Simulation summary

* ZrHf$_3$N in No. 221: DFT-r2SCAN energy above the ground-state hull 83 meV atom⁻¹, cohesive energy per atom 6.68 eV per atom, DOS at the Fermi level 0.81 per eV per atom, band-structure Sommerfeld coefficient γ$_{band}$ 9.60 mJ/(mol K²), volumetric mass density 11.61 g/cm³, E$_{form}$ (SOC) -0.765 eV per atom
* K3Cu8S6 in C2/m: DFT-r2SCAN energy above the ground-state hull 16 meV atom⁻¹, cohesive energy per atom 3.64 eV per atom, DOS at the Fermi level 0.34 per eV per atom, band-structure Sommerfeld coefficient γ$_{band}$ 13.6 mJ/(mol K²), volumetric mass density 4.36 g/cm³; vs experimental value: density 4.24 g/cm³ (monoclinic, X-ray density)
* MgY$_8$S$_4$ in No. 87: r2SCAN+rVV10 energy above the ground-state hull 55 meV atom⁻¹, cohesive energy per atom 5.15 eV per atom, DOS at the Fermi level 0.61 per eV per atom, band-structure Sommerfeld coefficient γ$_{band}$ 18.6 mJ/(mol K²), volumetric mass density 4.30 g/cm³
* RhY in No. 63: DFT-r2SCAN energy above the ground-state hull 66 meV atom⁻¹, cohesive energy per atom 5.59 eV per atom, DOS at the Fermi level 0.18 per eV per atom, band-structure Sommerfeld coefficient γ$_{band}$ 0.84 mJ/(mol K²), volumetric mass density 7.57 g/cm³
* AmZnFrTe$_3$ in No. 63: r2SCAN+rVV10 energy above the ground-state hull 2 meV atom⁻¹, DOS at the Fermi level 0.41 per eV per atom, band-structure Sommerfeld coefficient γ$_{band}$ 5.76 mJ/(mol K²), volumetric mass density 6.76 g/cm³, E$_{form}$ (SOC) -1.146 eV per atom
* Rh$_2$Ca$_4$Sr in No. 46: DFT-r2SCAN energy above the ground-state hull 86 meV atom⁻¹, cohesive energy per atom 3.22 eV per atom, DOS at the Fermi level 0.55 per eV per atom, band-structure Sommerfeld coefficient γ$_{band}$ 9.03 mJ/(mol K²), volumetric mass density 3.43 g/cm³
* In$_2$ZnMgLa in No. 119: DFT-r2SCAN energy above the ground-state hull 47 meV atom⁻¹, cohesive energy per atom 2.82 eV per atom, DOS at the Fermi level 0.28 per eV per atom, band-structure Sommerfeld coefficient γ$_{band}$ 3.25 mJ/(mol K²), volumetric mass density 6.15 g/cm³
* V$_2$FrCl$_8$ in No. 12: r2SCAN+U+rVV10 energy above the ground-state hull 87 meV atom⁻¹, DOS at the Fermi level 0.64 per eV per atom, band-structure Sommerfeld coefficient γ$_{band}$ 16.7 mJ/(mol K²), volumetric mass density 2.90 g/cm³, E$_{form}$ (SOC) -1.471 eV per atom
* Mg4AgZn2 in R-3m: DFT-r2SCAN energy above the ground-state hull 75 meV atom⁻¹, cohesive energy per atom 1.88 eV per atom, DOS at the Fermi level 0.31 per eV per atom, band-structure Sommerfeld coefficient γ$_{band}$ 5.18 mJ/(mol K²), volumetric mass density 4.11 g/cm³
* GaMoNb in No. 107: DFT-r2SCAN energy above the ground-state hull 115 meV atom⁻¹, cohesive energy per atom 5.18 eV per atom, DOS at the Fermi level 0.36 per eV per atom, band-structure Sommerfeld coefficient γ$_{band}$ 2.55 mJ/(mol K²), volumetric mass density 8.82 g/cm³
* Zn$_4$AuCu$_3$ in No. 123: DFT-r2SCAN energy above the ground-state hull 11 meV atom⁻¹, cohesive energy per atom 2.75 eV per atom, DOS at the Fermi level 0.27 per eV per atom, band-structure Sommerfeld coefficient γ$_{band}$ 5.04 mJ/(mol K²), volumetric mass density 10.14 g/cm³, E$_{form}$ (SOC) -0.135 eV per atom
* Dy₃InC in Pm-3m, cubic: DFT-r2SCAN energy above the ground-state hull 0.0 meV atom⁻¹, DOS at the Fermi level 0.08 per eV per atom, band-structure Sommerfeld coefficient γ$_{band}$ 0.90 mJ/(mol K²), volumetric mass density 8.65 g/cm³